At the r2SCAN+rVV10 level, KIrCl6 [F-43m] shows an unscreened free-carrier plasma energy ħω_p of 1.42 eV, a lowest-energy plasmon of 0.67 eV, a width of the transparent window on the high-energy side of the plasmon of 0.00 eV, an αs (opaque sample) of 86 %, a fraction of daylight transmitted by a 10-nm-thick film of 95 % and an interband ε2 averaged over 800–2500 nm of 2.7.